formula	space group	theory	calculated VBM–CBM gap [eV]
lutetium protactinium oxide LuPaO4	Pmmn, #59	hybrid DFT (HSE06)	4.51